First-principles data

- Ti2Cd [Fmmm]: optPBE-vdW cell volume V (Z = 4) 222.7 Å³
- AlCuTa [#107]: WC unit cell volume 86.77 Å³, number of atoms in the cell 6
- Nb5RhTa6 [#71]: r²SCAN conventional cell volume 421.4 Å³, number of atoms in the cell 24
- Ac4Ti3O12 [I4/mmm]: r²SCAN volume of the conventional unit cell 522.1 Å³, number of atoms in the cell 38
- Au3Y2Zn [#166]: N12 conventional cell volume (hexagonal axes, Z = 3) 361.6 Å³
- O2ScSr [#123]: r2SCAN+rVV10 unit cell volume 60.44 Å³, number of formula units Z 1
- Ga4Mo2Y [#139]: r²SCAN conventional cell volume (Z = 2) 234.8 Å³, volume per atom 16.77 Å³
- HfMn [#227]: r²SCAN unit cell volume 1683 Å³, number of atoms in the cell 96
- AlFeMo [#107]: GGA-PBEsol unit cell volume (6 atoms) 77.52 Å³, volume per atom 12.92 Å³
- tungstenite (tungsten(IV) sulfide) [#194]: r2SCAN+rVV10 cell volume V 110.0 Å³, number of atoms in the cell 6
- LuN4Zr3 [#221]: GGA-PBEsol conventional cell volume 96.01 Å³, number of formula units Z 1, volume per atom 12.00 Å³
- GaGd4S9Sb [#41]: revPBE unit cell volume 2816 Å³, number of atoms in the cell 120
- ε-Cu3Sn [Pmmn]: MACE-MPA-0 (machine-learned potential) volume of the conventional unit cell (Z = 2) 115.4 Å³, volume per atom 14.43 Å³
- Ga2PAs [P-4m2]: GFN1-xTB (tight binding) unit cell volume 185.7 Å³, number of atoms in the cell 8
- CrFe4Ge2Ta [#166]: GGA-PBE unit cell volume (hexagonal axes) 295.0 Å³, number of atoms in the cell 24
- Mg3O5Zn2 [#139]: PET-OMAD-S (machine-learned potential) unit cell volume (20 atoms) 190.3 Å³
- GeNb3O6 [#182]: r²SCAN unit cell volume (Z = 2) 263.6 Å³
- CaGa2Se4 (calcium selenogallate) [#164]: r2SCAN+rVV10 unit cell volume (Z = 1) 180.2 Å³, volume per atom 25.75 Å³
- ClCsO3 [#160]: AM05 unit cell volume (hexagonal axes, Z = 3) 304.4 Å³, volume per atom 20.29 Å³
- Sc2Ni2In [P4/mbm]: r²SCAN volume of the conventional unit cell 168.8 Å³, number of atoms in the cell 10
- InS3Sn [#162]: DFT-LDA unit cell volume (10 atoms) 234.6 Å³
- Zn2SeTe [P3m1]: Stillinger-Weber (force field) unit cell volume 102.6 Å³, number of formula units Z 1, volume per atom 25.64 Å³
- Pb3Be3S2Se4 [Cm]: r²SCAN cell volume V 603.7 Å³, number of formula units Z 2
- V3NiSb5 [C2/m]: r2SCAN+rVV10 unit cell volume 747.7 Å³, number of atoms in the cell 36